When CaCu10Ag [#47] is calculated with r2SCAN, the hull distance is 71 meV/atom, the cohesive energy of the solid is 3.65 eV/atom, the density of states at the Fermi level is 0.29 per eV per atom, the Sommerfeld constant without mass enhancement is 8.0 mJ/(mol K²) and the calculated density is 7.73 g/cm³.

When CaZrPd2 [#123] is calculated with PBEsol+DMFT, the coefficient of the T-linear term in the electronic heat capacity is 6.128 mJ/(mol K²).

We ran PBEsol+DMFT on Nb15In [#221] and found that its coefficient of the T-linear term in the electronic heat capacity is 49.20 mJ/(mol K²).

When Ag2AlInO4 [#12] is calculated with PET-OMAD-S (machine-learned potential), the mean coefficient of linear thermal expansion at room temperature is 6.892 ppm/°C, the average Grüneisen parameter at room temperature is 1.058, the Cp(300 K) is 159.12 J/(mol K) and the S at 298.15 K is 184.24 J/(mol K).

We ran r2SCAN on Y2SiB3 [Fmmm] and found that its hull distance is 62 meV/atom, its cohesive energy of the solid is 5.94 eV/atom, its density of states at the Fermi level is 0.25 per eV per atom, its Sommerfeld constant without mass enhancement is 3.48 mJ/(mol K²) and its calculated density is 4.82 g/cm³.

When HfTaO3N [P21] is calculated with r2SCAN, the Cv(50 K) is 15.0 J/(mol K), the Cv(100 K) is 42.0 J/(mol K), the Cv(200 K) is 84.0 J/(mol K), the Cv(298 K) is 109.2 J/(mol K), the Cv(600 K) is 136.8 J/(mol K) and the Cv(1000 K) is 144.6 J/(mol K).

When Na2UO4 [#55] is calculated with r2SCAN, the Cv(50 K) is 25.9 J/(mol K), the Cv(100 K) is 70.0 J/(mol K), the Cv(200 K) is 121.8 J/(mol K), the Cv(298 K) is 144.2 J/(mol K), the Cv(600 K) is 165.2 J/(mol K) and the Cv(1000 K) is 170.8 J/(mol K). Experimentally, Na2UO4 (Pbam) has a heat capacity of 146.65 J/(mol K) (α, 298 K, low-temperature calorimetry).

When Sc3Pt4 [#148] is calculated with r2SCAN, the hull distance is 4 meV/atom, the cohesive energy of the solid is 6.24 eV/atom, the density of states at the Fermi level is 0.40 per eV per atom, the Sommerfeld constant without mass enhancement is 6.51 mJ/(mol K²), the calculated density is 12.44 g/cm³ and the formation energy with SOC is -1.234 eV/atom.

When La3PtCu [#2] is calculated with r2SCAN, the hull distance is 81 meV/atom, the cohesive energy of the solid is 4.82 eV/atom, the density of states at the Fermi level is 0.75 per eV per atom, the Sommerfeld constant without mass enhancement is 8.80 mJ/(mol K²), the calculated density is 7.71 g/cm³ and the formation energy with SOC is -0.532 eV/atom.

When SrNiGaGe2 [#107] (at the lattice parameters of SrNiSnGe2) is calculated with PBEsol+DMFT, the coefficient of the T-linear term in the electronic heat capacity is 4.045 mJ/(mol K²).

We ran r2SCAN on Y2PdAl6Si4 [#166] and found that its hull distance is 0.0 meV/atom, its cohesive energy of the solid is 4.54 eV/atom, its density of states at the Fermi level is 0.22 per eV per atom, its Sommerfeld constant without mass enhancement is 6.6 mJ/(mol K²) and its calculated density is 3.67 g/cm³.

We ran r2SCAN on Y2AuSi3 [Fmmm] and found that its hull distance is 0.0 meV/atom, its cohesive energy of the solid is 5.12 eV/atom, its density of states at the Fermi level is 0.32 per eV per atom, its Sommerfeld constant without mass enhancement is 4.50 mJ/(mol K²), its calculated density is 6.41 g/cm³ and its formation energy with SOC is -0.864 eV/atom.

When ZnC4N2S4O8F12 [#14] is calculated with r2SCAN+rVV10, the lattice vibrational entropy at 50 K is 87 J/(mol K), the lattice vibrational entropy at 100 K is 211 J/(mol K), the lattice vibrational entropy at 200 K is 422 J/(mol K), the lattice vibrational entropy at 298 K is 592 J/(mol K), the lattice vibrational entropy at 600 K is 989 J/(mol K) and the lattice vibrational entropy at 1000 K is 1339 J/(mol K).

We ran r2SCAN on CaPtAu2Ga4 [#166] and found that its hull distance is 117 meV/atom, its cohesive energy of the solid is 3.74 eV/atom, its density of states at the Fermi level is 0.36 per eV per atom, its Sommerfeld constant without mass enhancement is 6.72 mJ/(mol K²), its calculated density is 9.57 g/cm³ and its formation energy with SOC is -0.495 eV/atom.

When a sheet of NiCuS4 [C2/c] (1 layer) is calculated with PBEsol+DMFT, the coefficient of the T-linear term in the electronic heat capacity is 13.050 mJ/(mol K²).

We ran PBEsol+DMFT on Y2FeC2 [#12] ((001) biaxial strain, ε = +1.5%) and found that its coefficient of the T-linear term in the electronic heat capacity is 21.390 mJ/(mol K²).

We ran r2SCAN+U on AgCuMnCl6 [#163] and found that its hull distance is 34 meV/atom, its density of states at the Fermi level is 0.44 per eV per atom, its Sommerfeld constant without mass enhancement is 9.45 mJ/(mol K²) and its calculated density is 3.73 g/cm³.

We ran r2SCAN on TaMo2 [#123] and found that its hull distance is 19 meV/atom, its cohesive energy of the solid is 6.57 eV/atom, its density of states at the Fermi level is 0.44 per eV per atom, its Sommerfeld constant without mass enhancement is 3.09 mJ/(mol K²), its calculated density is 12.66 g/cm³ and its formation energy with SOC is -0.170 eV/atom.

We ran r2SCAN on HfNi12Zn3 [P4/mmm] and found that its hull distance is 23 meV/atom, its cohesive energy of the solid is 4.36 eV/atom, its density of states at the Fermi level is 0.63 per eV per atom, its Sommerfeld constant without mass enhancement is 23.7 mJ/(mol K²), its calculated density is 9.80 g/cm³ and its formation energy with SOC is -0.198 eV/atom.

When amorphous SiCaZnZrOx (Si:Ca:Zn:Zr = 63:14:12:11) is calculated with r2SCAN+rVV10 (remark: a learned potential made the glass), the vibrational entropy at room temperature is 2.00 k_B per atom and the vibrational zero-point energy is 90.8 meV/atom.

When La3Mg2Au3In [#38] is calculated with r2SCAN, the hull distance is 0.0 meV/atom, the cohesive energy of the solid is 3.87 eV/atom, the density of states at the Fermi level is 0.70 per eV per atom, the Sommerfeld constant without mass enhancement is 14.76 mJ/(mol K²), the calculated density is 8.52 g/cm³ and the formation energy with SOC is -0.800 eV/atom.

We ran r2SCAN on BaPd2Zn2 [#70] and found that its hull distance is 34 meV/atom, its cohesive energy of the solid is 3.19 eV/atom, its density of states at the Fermi level is 0.39 per eV per atom, its Sommerfeld constant without mass enhancement is 4.60 mJ/(mol K²) and its calculated density is 7.13 g/cm³.

When HfTi2N [#65] is calculated with PET-OMAD-S (machine-learned potential), the minimum optical phonon frequency ω_min at the Γ point (imaginary modes negative) is 140.3 1/cm, the mean coefficient of linear thermal expansion at room temperature is 8.459 ppm/°C, the average Grüneisen parameter at room temperature is 1.392, the Cp(300 K) is 84.72 J/(mol K) and the S at 298.15 K is 98.52 J/(mol K).

We ran r2SCAN on GdNiP [#194] and found that its hull distance is 0.0 meV/atom, its cohesive energy of the solid is 5.31 eV/atom, its density of states at the Fermi level is 0.37 per eV per atom, its Sommerfeld constant without mass enhancement is 2.58 mJ/(mol K²) and its calculated density is 7.92 g/cm³.